According to r²SCAN+rVV10, Ba₆Pt₂Cu [C2/m] has a computed band gap with spin-orbit coupling of 0.00 eV.
At the r²SCAN+U level, SrV₃(BO₃)₄ [P1] shows an other spins edge below the valence band top of 1.70 eV and an other spins edge above the conduction band bottom of 1.76 eV.
According to r²SCAN+rVV10, C7H8N4S [P21] has an energy above hull of 191 meV/atom, a cohesive energy of 4.77 eV/atom and a density of 1.52 g/cm³.
At the DFT (r2SCAN) level, Cr₂C [P3̄m1] shows a field gradient Vzz (Cr) of -1.10 ×10²¹ V/m², a field gradient's asymmetry (Cr) of 0.50, a quadrupole coupling size (Cr) of 3.98 MHz, a highest NQR line (Cr) of 2.07 MHz, a field gradient Vzz (C) of 0.45 ×10²¹ V/m² and a field gradient's asymmetry (C) of 0.26.
At the r²SCAN with HSE06 band edges level, an Y substitutional on Ta in B-Ta₂O₅ (remark: further charges may be stable) shows a transition level below conduction band (-1/-2) of 3.51 eV.
At the r²SCAN+rVV10 level, VO₃H [P2₁/m] shows an energy above hull of 19 meV/atom, a cohesive energy of 5.22 eV/atom and a density of 3.20 g/cm³.
At the DFT (r2SCAN) level, a-Mg₇₀Cu₂₈.₅Au₁.₅ (at.%) (remark: a learned potential made the glass; not converged) shows a thermopower at 300 K of 9.7 μV/K.
At the DFT (r2SCAN) level, Mn₂Ni₂SiAs [Pmc2₁] shows a net moment of 1.2 μB/atom.
According to HSEsol, 2H-ZnSe (+3% uniaxial strain along [1-100]) has a computed smallest direct gap of 2.193 eV. Measurements on unstrained ZnSe (wurtzite, P63mc) find a band gap of 2.8 eV (300 K, direct).
At the r²SCAN+U level, V₂O₃F₃ [P1] shows an energy above hull of 14 meV/atom and a density of 3.49 g/cm³.
At the DFT (r2SCAN) level, a neutral O vacancy in gahnite (ZnAl₂O₄) (O-rich) shows a defect formation energy of 6.3 eV.
At the DFT (r2SCAN) level, Ca₂In₃Sn₄ [C2/m] shows an elastic constant (C46) of -6.5 GPa.
According to LAK, PbSiGe2 [Pmm2] has a volume of 28 Å³/atom.
According to r²SCAN+U, NpO₂Cl₂ [Pnma] has an electrons per atom (filled shells, Np 6d) of 1.7, a band centre from the valence band top (filled shells, Np 6d) of -3.25 eV, an electrons per atom (filled shells, Np 5f) of 3.7, a band centre from the valence band top (filled shells, Np 5f) of -1.81 eV, an electrons per atom (filled shells, O 2p) of 4.2 and a band centre from the valence band top (filled shells, O 2p) of -3.20 eV.
At the DFT (r2SCAN) level, Ba₅Au₂Ga [I4/mcm] shows a states at the Fermi level per eV per atom of its element (Ba 5d) of 0.82, a states at the Fermi level per eV per atom of its element (Au 5d) of 0.039, a states at the Fermi level per eV per atom of its element (Ga 4s) of 0.023 and a states at the Fermi level per eV per atom of its element (Ga 4p) of 1.19.
At the r²SCAN+rVV10 level, the Tl₂Sb₂TeSeS₂ (101) surface [P1̄] (remark: perhaps lowered by a distortion) shows a surface energy of 0.3 J/m2.
At the r²SCAN+U shifted to the HSE06 gap level, CoPO₄ [Pna2₁] shows an onset of direct absorption at 1 per μm of 3.07 eV, a computed onset above band gap of 0.00 eV, an onset of direct absorption at 10 per μm of 3.12 eV, a direct absorption at 589 nm of 0.00 per μm and an efficiency of an ideal solar cell 0.5 μm thick by direct absorption of 3.8 %.
At the DFT (r2SCAN) level, Hf₃Ir₃GaGe₂ [P6̄2m] shows a bulk modulus of 213 GPa.
According to DFT (r2SCAN), Sc₈Rh₂Al [Imm2] has a wavelength (dip in reflectance) of 420 nm and a reflectance (dip in reflectance) of 42 %.
At the DFT (r2SCAN) level, SrGeS2 [Pmc21] (at 300 K) shows a median free path (heat carriers) of 17 nm, a median speed (heat carriers) of 2.4 km/s and a median lifetime (heat carriers) of 6.3 ps.
At the DFT (r2SCAN) level, BiScO₄ [Cmmm] shows a field gradient Vzz (Bi) of 26.2 ×10²¹ V/m², a field gradient's asymmetry (Bi) of 0.76, a quadrupole coupling size (Bi) of 267 MHz, a highest NQR line (Bi) of 42.3 MHz, a field gradient Vzz (Sc) of -2.78 ×10²¹ V/m² and a field gradient's asymmetry (Sc) of 0.11.
According to DFT-PBEsol, ordered Sn₀.₄Si₀.₁Ge₀.₅ [Imm2] (-3% biaxial strain in the (010) plane) has a lowest optical phonon at the zone centre (negative if imaginary) of 32.17 cm⁻¹.
According to r²SCAN, for the best-conducting or the mean polarisation, Ca2RhO4 [Cmce] has an energy of the lowest plasmon for the best-conducting or the mean polarisation of 1.13 eV.
According to DFT (r2SCAN), Ba₅Sn₄ [C2/m] has a states at the Fermi level of 0.19 per eV per atom.
According to DFT (r2SCAN), Y₂Mn₁₂P₇ [P6̄] has a nearest neighbours (Mn–P) of 2.31 Å and a nearest neighbours (Y–P) of 2.88 Å.
According to DFT (LDA), Ba₂SeH₂ [P3̄m1] (at 2 GPa) has a volume of 24 Å³/atom.
At the r²SCAN+rVV10 level, Pd(001) on BaWO4(101) (scheelite structure) (remark: this method failed a lab check: a work of adhesion's change between two substrates) shows a work of separation of 0.71 J/m², a work of adhesion (at most twice the metal's surface energy) of 0.71 J/m² and a contact angle of 132 degrees.
At the hybrid DFT (HSE06) level, K₃Ba₂F₈ [Cmmm] shows a sizes of the largest moments within atomic spheres (F) of 0.27 μB.
At the DFT (r2SCAN) level, Ta5W6Mo [Immm] shows a states at Fermi level with spin-orbit coupling of 0.53 per eV per atom.
At the DFT (LDA) level, vacancy-ordered double perovskite Rb2PdBr6 [Fm-3m] shows a computed band gap of 0.6 eV.
At the DFT (r2SCAN) level, Sr₂Ni₃AgSb₄ [P4̄m2] (remark: metallic, and in good metals electrons carry most of the heat) shows a bulk over shear modulus of 2.51, a longitudinal sound speed of 4.07 km/s, a transverse sound speed of 2.07 km/s, a mean sound speed of 2.32 km/s, a Debye temperature of 247 K and a minimum lattice thermal conductivity of 0.59 W/(m K).
According to r²SCAN+rVV10 with HSE06 band edges, tetragonal GeO₂(110)/WS₂(0001) has a valence offset (film less substrate) of -3.99 eV and a conduction offset (film less substrate) of -1.74 eV.